Computed values

| compound | space group | method | magnetization M [Bohr magnetons per atom] |
|---|---|---|---|
| Li5IrO6 | C2/m, #12 | DFT (r2SCAN) | 0.17 |
| La2Co2PbSi | P4mm, #99 | DFT (r2SCAN) | 0.51 |
| KCo26Ni | P-3, #147 | DFT (r2SCAN) | 1.73 |
| RbCuHgF6 | Imma, #74 | DFT (r2SCAN) | 0.00 |
| MgCr4S8 | R3m, #160 | DFT (r2SCAN) | 0.77 |
| CrV2Te3Se | Cm, #8 | DFT (r2SCAN) | 1.14 |
| C15 LaRu2 | - | PBE0 | 0.00 |
| La3YO6 | R-3, #148 | DFT (r2SCAN) | 0.00 |